Simulation summary

## orthorhombic Sm3Cu4Ge4 [Immm]
DFT-r2SCAN results
intraband plasma energy at the r2SCAN level: 3.15 eV
r2SCAN resistivity of a square wire of width 8 nm at 300 K: 33.6 micro-ohm cm
phonon-limited resistivity at 77 K from the Ziman formula (r2SCAN): 4.19 micro-ohm cm
Drude momentum relaxation time at T = 300 K calculated with r²SCAN: 20.5 fs
r2SCAN phonon-limited TCR at 300 K: 0.355 % per K
maximum-to-minimum directional resistivity ratio: 2.36